- double perovskite Cs2AgFeBr6: r²SCAN+U cell volume (40 atoms) 1269 Å³
- 2H-strontium nickelate: r²SCAN+U cell volume (10 atoms) 118.6 Å³
- Sr2Ni2Ir (Immm): DFT (r2SCAN) cell volume 208.8 Å³, number of atoms in the cell 10
- Ti2PH2 (P-3m1): DFT (r2SCAN) cell volume (5 atoms) 52.95 Å³
- Nb2OsAl3 (P63/mmc): DFT (LDA) cell volume (Z = 2) 180.0 Å³, volume per atom 15.00 Å³
- Fr3HBrCl (C2/m): hybrid DFT (HSE06) cell volume (24 atoms) 1079 Å³
- BaVO2H (P4/mmm): AM05 cell volume (5 atoms) 60.72 Å³
- InScO3 (Pm-3m): DFT-PBEsol cell volume (5 atoms) 64.22 Å³, volume per atom 12.84 Å³
- LaMg4Zn2 (Cmmm): DFT (r2SCAN) cell volume 318.4 Å³, number of formula units Z 2
- HfNb2Zr3C3N3 (P31m): PET-OMAD-S (machine-learned potential) cell volume (12 atoms) 139.1 Å³
- La5Sn3I (P63/mcm): DFT (r2SCAN) cell volume 595.1 Å³, number of formula units Z 2, volume per atom 33.06 Å³
- Cr3S2Cl2 (P-1): r²SCAN+rVV10 cell volume 132.2 Å³, number of formula units Z 1
- ordered AuIn0.5Al1.5 (P-4m2): DFT (r2SCAN) cell volume (6 atoms) 116.5 Å³
- Ba2SrZn2 (Cmmm): DFT (r2SCAN) cell volume (10 atoms) 417.4 Å³, volume per atom 41.74 Å³
- Ti2Co3NiSiGe3 (P1): DFT-PBEsol cell volume 132.9 Å³, number of formula units Z 1
- PN2F5 (Immm): PET-MAD-S 1.6+D3(BJ) (machine-learned potential) cell volume (Z = 2) 228.4 Å³, volume per atom 14.28 Å³
- Na3Y2MnSe6 (C2/m): DFT (r2SCAN) cell volume 583.7 Å³, number of formula units Z 2, volume per atom 24.32 Å³
- CoPdZrO6 (P312): r²SCAN+U cell volume (9 atoms) 96.12 Å³, volume per atom 10.68 Å³
- Hf3TiIn2Al2 (I4mm): DFT-PBEsol cell volume (16 atoms) 302.9 Å³
- CaScInTeSe6 (C2): DFT (r2SCAN) cell volume 561.0 Å³, number of formula units Z 2
- Pb2HfSnO6 (P4/mmm): SevenNet-0 (machine-learned potential) cell volume (10 atoms) 141.8 Å³
- ScSn2Bi3 (P3m1): r²SCAN+rVV10 cell volume (Z = 13) 2541 Å³, volume per atom 32.58 Å³
- PbSnO2 (Pmma): r²SCAN+rVV10 cell volume (Z = 2) 149.9 Å³
- AlBAs2 (R3m): DFT (LDA) cell volume (hexagonal axes) 422.7 Å³, number of atoms in the cell 24
- HfMgTi2P2 (I4mm): DFT (r2SCAN) cell volume 195.3 Å³, number of atoms in the cell 12
- Pd8AuIn2 (Immm): r²SCAN+SOC cell volume 364.1 Å³, number of atoms in the cell 22, volume per atom 16.55 Å³
- AsSeF (P21): DFT (LDA) cell volume (6 atoms) 106.3 Å³
- Cr3Si-type Mo3Os: r²SCAN+rVV10 cell volume 121.8 Å³, number of formula units Z 2
- Sc4ZnC2Pb (P-6m2): r²SCAN-L cell volume (8 atoms) 144.0 Å³
- Ru4NiPt3P4 (P-43m): DFT-PBEsol cell volume 166.6 Å³, number of formula units Z 1
- Lu7AgGe4O20 (P1): DFT (r2SCAN) cell volume 444.2 Å³, number of formula units Z 1, volume per atom 13.88 Å³
- Mn2BiBr (R3m): rev-vdW-DF2 cell volume (hexagonal axes) 269.7 Å³, number of formula units Z 3